{"formula": "Co4InGe6", "sg": "I-42m", "xc": "r2SCAN meta-GGA", "reflectivity (450 nm) [%]": 49, "reflectivity (550 nm) [%]": 48, "reflectivity (633 nm) [%]": 46, "reflectivity (650 nm) [%]": 45}
{"formula": "Al1 As2 Nb5", "sg": "I4/mcm, tetragonal", "xc": "r2SCAN meta-GGA", "reflectivity (450 nm) [%]": 53, "reflectivity (550 nm) [%]": 55, "reflectivity (633 nm) [%]": 57, "reflectivity (650 nm) [%]": 58}
{"formula": "Se1 Y2", "sg": "Cmcm, orthorhombic", "xc": "r2SCAN+rVV10", "reflectivity (450 nm) [%]": 32, "reflectivity (550 nm) [%]": 38, "reflectivity (633 nm) [%]": 39, "reflectivity (650 nm) [%]": 40}
{"formula": "Ba1 Ni2 P2", "sg": "Fddd, orthorhombic", "xc": "r2SCAN meta-GGA", "reflectivity (450 nm) [%]": 27, "reflectivity (550 nm) [%]": 40, "reflectivity (633 nm) [%]": 53, "reflectivity (650 nm) [%]": 57}
{"formula": "Au4 La5 Zn1", "sg": "P4/mmm, tetragonal", "xc": "r2SCAN meta-GGA", "reflectivity (450 nm) [%]": 53, "reflectivity (550 nm) [%]": 67, "reflectivity (633 nm) [%]": 60, "reflectivity (650 nm) [%]": 59}
{"formula": "CaYPt2In4", "sg": "Amm2", "xc": "r2SCAN meta-GGA", "reflectivity (450 nm) [%]": 55, "reflectivity (550 nm) [%]": 53, "reflectivity (633 nm) [%]": 56, "reflectivity (650 nm) [%]": 55}
{"formula": "Sc2TiAl", "sg": "P4/mmm", "xc": "r2SCAN meta-GGA", "reflectivity (450 nm) [%]": 46, "reflectivity (550 nm) [%]": 51, "reflectivity (633 nm) [%]": 59, "reflectivity (650 nm) [%]": 59}
{"formula": "Te", "sg": "C2/m, monoclinic", "xc": "r2SCAN+rVV10", "reflectivity (450 nm) [%]": 92, "reflectivity (550 nm) [%]": 92, "reflectivity (633 nm) [%]": 92, "reflectivity (650 nm) [%]": 92}
{"formula": "Cr5 Ga1", "sg": "Cmmm, orthorhombic", "xc": "r2SCAN meta-GGA", "reflectivity (450 nm) [%]": 49, "reflectivity (550 nm) [%]": 48, "reflectivity (633 nm) [%]": 50, "reflectivity (650 nm) [%]": 50}
{"formula": "Ga5 Mg1", "sg": "Cmmm, orthorhombic", "xc": "r2SCAN meta-GGA", "reflectivity (450 nm) [%]": 91, "reflectivity (550 nm) [%]": 91, "reflectivity (633 nm) [%]": 91, "reflectivity (650 nm) [%]": 91}
{"formula": "ordered Ta1.5Nb1.5B2", "sg": "Amm2, orthorhombic", "xc": "r2SCAN meta-GGA", "reflectivity (450 nm) [%]": 52, "reflectivity (550 nm) [%]": 51, "reflectivity (633 nm) [%]": 54, "reflectivity (650 nm) [%]": 54}
{"formula": "Ba3 Mg2", "sg": "P-3m1, trigonal", "xc": "r2SCAN meta-GGA", "reflectivity (450 nm) [%]": 46, "reflectivity (550 nm) [%]": 47, "reflectivity (633 nm) [%]": 41, "reflectivity (650 nm) [%]": 42}
{"formula": "Rh1 Ru5 Sc6", "sg": "Immm, orthorhombic", "xc": "r2SCAN meta-GGA", "reflectivity (450 nm) [%]": 39, "reflectivity (550 nm) [%]": 41, "reflectivity (633 nm) [%]": 34, "reflectivity (650 nm) [%]": 32}
{"formula": "Y2Ni3PdGa4", "sg": "P-4m2", "xc": "r2SCAN meta-GGA", "reflectivity (450 nm) [%]": 52, "reflectivity (550 nm) [%]": 53, "reflectivity (633 nm) [%]": 57, "reflectivity (650 nm) [%]": 59}
{"formula": "Ir2 Mg1 Rh1", "sg": "Imm2, orthorhombic", "xc": "r2SCAN meta-GGA", "reflectivity (450 nm) [%]": 66, "reflectivity (550 nm) [%]": 65, "reflectivity (633 nm) [%]": 66, "reflectivity (650 nm) [%]": 66}
{"formula": "La2 Sc1 Sn1", "sg": "P4/mmm, tetragonal", "xc": "r2SCAN meta-GGA", "reflectivity (450 nm) [%]": 46, "reflectivity (550 nm) [%]": 55, "reflectivity (633 nm) [%]": 57, "reflectivity (650 nm) [%]": 57}
{"formula": "La2Ag2Au", "sg": "Amm2", "xc": "r2SCAN meta-GGA", "reflectivity (450 nm) [%]": 41, "reflectivity (550 nm) [%]": 54, "reflectivity (633 nm) [%]": 63, "reflectivity (650 nm) [%]": 66}
{"formula": "B1 Ta4 Te5", "sg": "C2/m, monoclinic", "xc": "r2SCAN meta-GGA", "reflectivity (450 nm) [%]": 39, "reflectivity (550 nm) [%]": 39, "reflectivity (633 nm) [%]": 42, "reflectivity (650 nm) [%]": 42}
{"formula": "Cu3 Ru1 Zr4", "sg": "P4/mmm, tetragonal", "xc": "r2SCAN meta-GGA", "reflectivity (450 nm) [%]": 43, "reflectivity (550 nm) [%]": 51, "reflectivity (633 nm) [%]": 59, "reflectivity (650 nm) [%]": 61}
{"formula": "Ac1 Eu1 Pd4", "sg": "F-43m, cubic", "xc": "r2SCAN meta-GGA", "reflectivity (450 nm) [%]": 47, "reflectivity (550 nm) [%]": 56, "reflectivity (633 nm) [%]": 58, "reflectivity (650 nm) [%]": 57}
{"formula": "Ba1 Bi3 In1", "sg": "Pmn21, orthorhombic", "xc": "r2SCAN+rVV10", "reflectivity (450 nm) [%]": 52, "reflectivity (550 nm) [%]": 50, "reflectivity (633 nm) [%]": 52, "reflectivity (650 nm) [%]": 53}
{"formula": "Cr1 In1 Mn2 N1", "sg": "P4/mmm, tetragonal", "xc": "r2SCAN meta-GGA", "reflectivity (450 nm) [%]": 45, "reflectivity (550 nm) [%]": 47, "reflectivity (633 nm) [%]": 53, "reflectivity (650 nm) [%]": 55}
{"formula": "Ga9 Ir2 Sr1", "sg": "P6/mmm, hexagonal", "xc": "r2SCAN meta-GGA", "reflectivity (450 nm) [%]": 58, "reflectivity (550 nm) [%]": 59, "reflectivity (633 nm) [%]": 60, "reflectivity (650 nm) [%]": 60}
{"formula": "TiGa2Al", "sg": "I4/mmm", "xc": "r2SCAN meta-GGA", "reflectivity (450 nm) [%]": 56, "reflectivity (550 nm) [%]": 51, "reflectivity (633 nm) [%]": 51, "reflectivity (650 nm) [%]": 51}